{"formula": "Ga2Cr6GeCN2", "sg": "R-3m", "xc": "DFT (r2SCAN)", "remark": "the magnetic order is undecided", "net moment [μB/atom]": 0.00}